Simulation summary

rhombohedral NaScSe2 in R-3m, temperature: 300 by Boltzmann equation in PET-MAD, on a structure that the potential relaxed and DFT didn't → share of the lattice thermal conductivity that is tunnelling between modes at 300 K by the Boltzmann equation in a learned potential 2.87 %, share of the heat-carrying phonons' scattering that is by four-phonon collisions at 300 K by the Boltzmann equation in a learned potential 13.0 %, free path beyond which half of the heat is carried at 300 K by the Boltzmann equation in a learned potential 14.6 nm, lattice thermal conductivity along a at 300 K by the Boltzmann equation in a learned potential 6.64 W/(m K), lattice thermal conductivity along b at 300 K by the Boltzmann equation in a learned potential 6.64 W/(m K), lattice thermal conductivity along c at 300 K by the Boltzmann equation in a learned potential 2.35 W/(m K)
trigonal PdSi2O6 in P-31m, temperature: 300 by Boltzmann equation in PET-MAD, on a structure that the potential relaxed and DFT didn't → share of the lattice thermal conductivity that is tunnelling between modes at 300 K by the Boltzmann equation in a learned potential 1.09 %, share of the heat-carrying phonons' scattering that is by four-phonon collisions at 300 K by the Boltzmann equation in a learned potential 1.4 %, free path beyond which half of the heat is carried at 300 K by the Boltzmann equation in a learned potential 80.8 nm, lattice thermal conductivity along a at 300 K by the Boltzmann equation in a learned potential 53.05 W/(m K), lattice thermal conductivity along b at 300 K by the Boltzmann equation in a learned potential 53.05 W/(m K), lattice thermal conductivity along c at 300 K by the Boltzmann equation in a learned potential 53.87 W/(m K)
tetragonal HgIn2SiAs4 in I-42m, temperature: 300, grain: 50 by Boltzmann equation in PET-MAD, on a structure that the potential relaxed and DFT didn't → share of the lattice thermal conductivity that is tunnelling between modes at 300 K by the Boltzmann equation in a learned potential 1.19 %, share of the heat-carrying phonons' scattering that is by four-phonon collisions at 300 K by the Boltzmann equation in a learned potential 14.0 %, free path beyond which half of the heat is carried at 300 K by the Boltzmann equation in a learned potential 142.4 nm, lattice thermal conductivity along a at 300 K by the Boltzmann equation in a learned potential 6.08 W/(m K), lattice thermal conductivity along b at 300 K by the Boltzmann equation in a learned potential 6.08 W/(m K), lattice thermal conductivity along c at 300 K by the Boltzmann equation in a learned potential 5.30 W/(m K)
orthorhombic AlVO4 (aluminum orthovanadate) in Cmcm, temperature: 300 by Boltzmann equation in PET-OMAD, on a structure that the potential relaxed and DFT didn't → share of the lattice thermal conductivity that is tunnelling between modes at 300 K by the Boltzmann equation in a learned potential 1.70 %, share of the heat-carrying phonons' scattering that is by four-phonon collisions at 300 K by the Boltzmann equation in a learned potential 4.0 %, free path beyond which half of the heat is carried at 300 K by the Boltzmann equation in a learned potential 45.5 nm, lattice thermal conductivity along a at 300 K by the Boltzmann equation in a learned potential 23.89 W/(m K), lattice thermal conductivity along b at 300 K by the Boltzmann equation in a learned potential 21.63 W/(m K), lattice thermal conductivity along c at 300 K by the Boltzmann equation in a learned potential 19.66 W/(m K)
cubic CdSc2O4 in Fd-3m, temperature: 300 by Boltzmann equation in PET-MAD, on a structure that the potential relaxed and DFT didn't → share of the lattice thermal conductivity that is tunnelling between modes at 300 K by the Boltzmann equation in a learned potential 5.15 %, share of the heat-carrying phonons' scattering that is by four-phonon collisions at 300 K by the Boltzmann equation in a learned potential 3.4 %, free path beyond which half of the heat is carried at 300 K by the Boltzmann equation in a learned potential 55.5 nm, lattice thermal conductivity along a at 300 K by the Boltzmann equation in a learned potential 14.28 W/(m K), lattice thermal conductivity along b at 300 K by the Boltzmann equation in a learned potential 14.28 W/(m K), lattice thermal conductivity along c at 300 K by the Boltzmann equation in a learned potential 14.28 W/(m K)
orthorhombic Y2Te3 (yttrium sesquitelluride) in Fddd, temperature: 300 by Boltzmann equation in PET-MAD, on a structure that the potential relaxed and DFT didn't → share of the lattice thermal conductivity that is tunnelling between modes at 300 K by the Boltzmann equation in a learned potential 7.61 %, share of the heat-carrying phonons' scattering that is by four-phonon collisions at 300 K by the Boltzmann equation in a learned potential 5.4 %, free path beyond which half of the heat is carried at 300 K by the Boltzmann equation in a learned potential 50.2 nm, lattice thermal conductivity along a at 300 K by the Boltzmann equation in a learned potential 2.22 W/(m K), lattice thermal conductivity along b at 300 K by the Boltzmann equation in a learned potential 2.35 W/(m K), lattice thermal conductivity along c at 300 K by the Boltzmann equation in a learned potential 2.42 W/(m K)
cristobalite-type boron orthophosphate, temperature: 300 by Boltzmann equation in PET-MAD, on a structure that the potential relaxed and DFT didn't → share of the lattice thermal conductivity that is tunnelling between modes at 300 K by the Boltzmann equation in a learned potential 0.50 %, share of the heat-carrying phonons' scattering that is by four-phonon collisions at 300 K by the Boltzmann equation in a learned potential 8.9 %, free path beyond which half of the heat is carried at 300 K by the Boltzmann equation in a learned potential 42.4 nm, lattice thermal conductivity along a at 300 K by the Boltzmann equation in a learned potential 47.51 W/(m K), lattice thermal conductivity along b at 300 K by the Boltzmann equation in a learned potential 47.51 W/(m K), lattice thermal conductivity along c at 300 K by the Boltzmann equation in a learned potential 40.08 W/(m K)